Calculated properties

The (110) face of Pd2 Ta1 Zn1 [#123] (8.0 Å film) was studied in GGA-PBEsol, where its DOS within ~0.2 eV of EF equals 0.685 states/eV per atom. Within r2SCAN+D3(BJ), the (101̄0) face of Al1 La6 Sb2 [#189] (14.7 Å film) is found to have a DOS within ~0.2 eV of EF of 1.398 states/eV per atom. Ta2 Ti1 W4 [#166] was studied in r2SCAN+SOC, where its DOS within ~0.2 eV of EF equals 0.930 states/eV per atom. Within HISS, Cu2 Mg1 Sr1 Zn2 [#164] (on the lattice of SrMgAu2Zn2) is found to have a DOS within ~0.2 eV of EF of 0.399 states/eV per atom. Within r2SCAN+SOC, Al1 Cu1 Ti2 [#38] (on the lattice of Sc2CuAl) is found to have a DOS within ~0.2 eV of EF of 1.315 states/eV per atom and a mean Fermi speed of 2.097 10⁵ m/s. Within EV93, As4 Cd1 Fe1 Ge2 [#82] is found to have a DOS within ~0.2 eV of EF of 0.394 states/eV per atom, a spin polarization ratio near the Fermi energy of -46.60 % and a maximum spin magnetic moment on a single atom of 3.091 μ_B. Within HISS+SOC, Au1 Be2 [#227] (on the lattice of Be2Cu) is found to have a DOS within ~0.2 eV of EF of 0.092 states/eV per atom. Ti3W [Pm-3n] was studied in r²SCAN, where its DOS within ~0.2 eV of EF equals 2.020 states/eV per atom. Ir1 La1 O6 Sb1 [#149] (-4.5% biaxial strain in the (0001) plane) was studied in vdW-DF2, where its DOS within ~0.2 eV of EF equals 0.586 states/eV per atom, its spin polarization ratio near the Fermi energy equals -83.94 % and its maximum spin magnetic moment on a single atom equals 0.585 μ_B. Within HSE12s, the (0001) face of Ag1 Au2 Zn4 [#166] (13.8 Å film) is found to have a DOS within ~0.2 eV of EF of 0.258 states/eV per atom. Within GGA-PBEsol, omega-phase Ti is found to have a DOS within ~0.2 eV of EF of 0.997 states/eV per atom and a mean Fermi speed of 2.280 10⁵ m/s. Al1 Ba1 Mg1 Pt2 [#119] was studied in r²SCAN, where its DOS within ~0.2 eV of EF equals 0.440 states/eV per atom, its Drude ħω_p (rms average over x, y and z) equals 4.765 eV, its ħω_p,ab equals 4.890 eV, its Drude plasma frequency for light polarized along c equals 4.504 eV, its direction-averaged ρλ equals 14.78 10⁻¹⁶ Ω m² and its resistivity–mean free path product in the basal plane equals 13.50 10⁻¹⁶ Ω m².